With r²SCAN+rVV10, we obtain for rhombohedral GaMoSbSe$_5$ in R3m a ρ of 6.32 g/cm^3, an energy above the convex hull of competing phases of 204 meV per atom, an energy of cohesion of 3.55 eV atom⁻¹ and a DOS at E$_F$ of 0.14 per eV per atom.